DFT results

* orthorhombic Nd-Au-Al compound NdAuAl (Pnma): r2SCAN formation energy from the elements -0.82 eV/atom
* trigonal tin telluride SnTe2 (P-3m1), no spin: r²SCAN+rVV10 formation energy from the elements -0.14 eV/atom